Computed values

| Compound | Symmetry | Case | Theory | Cleavage energy [J/m2] |
|---|---|---|---|---|
| AsP | P21/m | sheet, 3 layers | rVV10 | 0.40 |